Calculated properties

Cd2STe in R3m was studied in PBEsol, where its cell volume V (hexagonal axes) equals 1057 Å³ and its number of formula units Z equals 9.
TiAg2Au in Fmmm was studied in HSE06 (remark: doubtful), where its unit-cell volume equals 282.7 Å³, its number of atoms in the cell equals 16 and its volume per atom equals 17.67 Å³.
Within r2SCAN, Ga3Al5PAs7 in R3m is found to have a unit cell volume (hexagonal axes) of 1080 Å³ and a number of formula units Z of 3.
Within r2SCAN, Ca2GaAl in Cmcm is found to have a conventional cell volume of 393.1 Å³ and a number of atoms in the cell of 16.
Heusler Rh2MnSn in Fm-3m was studied in vdW-DF2, where its unit cell volume equals 269.3 Å³ and its number of formula units Z equals 4.
Within r²SCAN+rVV10, Ag2Zn2Se3 in I-4m2 is found to have a unit-cell volume of 307.2 Å³, a number of formula units Z of 2 and a volume per atom of 21.94 Å³.
manganese orthogermanate in Pbam was studied in r²SCAN+U, where its volume of the conventional unit cell (14 atoms) equals 144.5 Å³ and its volume per atom equals 10.32 Å³.
Zr2GeSiO8 in Cmm2 was studied in rigid-ion Morse (force field), where its unit cell volume equals 258.8 Å³ and its number of formula units Z equals 2.
Within r²SCAN+U+rVV10, TlCoFe2Br8 in P1 is found to have a unit cell volume of 362.2 Å³ and a number of formula units Z of 1.
Within AM05, ordered Cs0.5Rb0.5Cl in P4/mmm is found to have a unit-cell volume (4 atoms) of 134.7 Å³.
Within r2SCAN, HfW4N8 in P2/m is found to have a cell volume V (13 atoms) of 135.8 Å³.
PbSn5S6 in C2/m was studied in TM, where its cell volume V (24 atoms) equals 581.7 Å³.
Within TPSS, L12 titanium trialuminide is found to have a unit cell volume (4 atoms) of 61.87 Å³ and a volume per atom of 15.47 Å³.
Within r²SCAN+D3(BJ), AsP3 in Cm is found to have a unit cell volume (Z = 2) of 177.6 Å³ and a volume per atom of 22.20 Å³.
Hf2CoRh in P4/mmm was studied in PBEsol, where its conventional cell volume equals 63.48 Å³, its number of atoms in the cell equals 4 and its volume per atom equals 15.87 Å³.
BeSn2OF4 in C2/m was studied in r²SCAN+rVV10, where its unit cell volume equals 439.0 Å³ and its number of atoms in the cell equals 32.
KNaCa2Cl2Br4 in Amm2 was studied in r2SCAN, where its volume of the unit cell equals 586.7 Å³ and its number of atoms in the cell equals 20.
CaC2-type lutetium dicarbide was studied in r²SCANh, where its unit cell volume equals 76.44 Å³, its number of formula units Z equals 2 and its volume per atom equals 12.74 Å³.
rock-salt strontia in Fm-3m was studied in WC, where its cell volume V equals 135.2 Å³ and its number of formula units Z equals 4.
Within GFN1-xTB (tight binding), ordered Sn0.125Ge0.75Si0.125 in P3m1 is found to have a volume of the unit cell (8 atoms) of 199.6 Å³.
YNiF5 in C2/c was studied in r²SCAN+U, where its cell volume V (Z = 4) equals 399.6 Å³ and its volume per atom equals 14.27 Å³.
Pb3BeN2O in P4/mmm was studied in BLYP, where its unit-cell volume (Z = 1) equals 129.4 Å³.
Within r2SCAN, Mg2HgCdS4 in I-42m is found to have a unit cell volume of 384.6 Å³ and a number of formula units Z of 2.
FePd9Sb2 in P4/mmm was studied in r2SCAN, where its cell volume V equals 187.4 Å³ and its number of atoms in the cell equals 12.